Calculated properties

orthorhombic intermetallic Nb8Ga (space group Fmmm) by hybrid DFT (HSE06) → volume of the unit cell (36 atoms) 632.4 Å³
trigonal Ag2InGaSe4 (silver indium gallium selenide) (space group P-3m1) by r2SCAN+D4 → unit cell volume 203.3 Å³, number of atoms in the cell 8
rhombohedral intermetallic Y2Mg17 (space group R-3m) by DFT (r2SCAN) → unit cell volume (hexagonal axes) 1362 Å³, number of formula units Z 3
monoclinic CoNiGe2 (cobalt nickel germanide) (space group P2_1/m) by PET-OMat-S (machine-learned potential) → cell volume 104.7 Å³, number of atoms in the cell 8
AlGa2PSb2 (space group I-4m2) by DFT-LDA → conventional cell volume 301.1 Å³, number of formula units Z 2
Heusler CuNi2Sb by DFT (r2SCAN) → unit-cell volume (Z = 4) 208.0 Å³
hexagonal ordered In0.75Ga0.25N (space group P6_3mc) by DFT (PBEsol) → unit cell volume 229.8 Å³, number of atoms in the cell 16, volume per atom 14.36 Å³
orthorhombic intermetallic AgNi2Sn (space group Pmm2) by DFT (PBEsol) → unit-cell volume (8 atoms) 114.2 Å³, volume per atom 14.28 Å³
hexagonal intermetallic NiSn (space group P6_3/mmc) by DFT (r2SCAN) → volume of the conventional unit cell (Z = 2) 68.00 Å³, volume per atom 17.00 Å³
monoclinic Y4MgS7 (yttrium magnesium sulfide) (space group Cm) by DFT (r2SCAN) → volume of the unit cell (24 atoms) 530.6 Å³
Ni2Se3 (space group R-3) by DFT (r2SCAN) → unit-cell volume (hexagonal axes, Z = 6) 520.3 Å³
hexagonal intermetallic GdCu2 (space group P6/mmm) by DFT (r2SCAN) → unit cell volume 55.56 Å³, number of formula units Z 1
Ba2MoWO6 (space group Fm-3m) by r2SCAN-L → unit cell volume (40 atoms) 543.9 Å³
tetragonal intermetallic FeRhNi2 (space group P4/mmm) by PET-OMat-S (machine-learned potential) → volume of the unit cell 48.29 Å³, number of formula units Z 1
L12 TiCo3 (space group Pm-3m) by DFT (PBEsol) → volume of the unit cell 44.58 Å³, number of formula units Z 1
BaB2C2 (space group I4/mcm) by DFT (r2SCAN) → unit cell volume 266.0 Å³, number of formula units Z 4
trigonal intermetallic SrMg3Al8 (space group P3m1) by DFT (r2SCAN) → conventional cell volume (Z = 1) 237.0 Å³
tetragonal CaO4S (space group I4_1/a) by DFT (PBEsol) → cell volume V (Z = 4) 270.9 Å³
NbB4 (space group P63/mmc) by TM → unit-cell volume (10 atoms) 86.44 Å³
trigonal Ga5InP4Sb2 (space group P3m1) by PBEsol+D3 → cell volume V (Z = 1) 282.1 Å³
Zn2PdPt3Si4 (space group C2) by r2SCAN+SOC → volume of the unit cell 320.3 Å³, number of atoms in the cell 20, volume per atom 16.01 Å³
ilmenite-type MgO3Sn (space group R-3) by r2SCAN+rVV10 → unit-cell volume (hexagonal axes, 30 atoms) 335.1 Å³
monoclinic intermetallic LiCu8 (space group C2/m) by GFN1-xTB (tight binding) → cell volume (Z = 2) 249.8 Å³
fcc Mo by DFT-LDA → conventional cell volume (4 atoms) 60.69 Å³, volume per atom 15.17 Å³